| compound | space group | case | method | result |
|---|---|---|---|---|
| D019 Co₃Mo | P6₃/mmc | (0001) slab, outermost layer Co3Mo, subsurface Co3Mo | r2SCAN | half the trace of the surface stress tensor (tensile positive) 1.9 N/m |
| GaP (gallium phosphide) | F-43m | diffusion of P-site As via P vacancies, zinc-blende, charge state +1 | HSE06 | migration barrier in all three dimensions 2.88 eV; maximum saddle-point energy of jumps in which the solute moves 2.52 eV |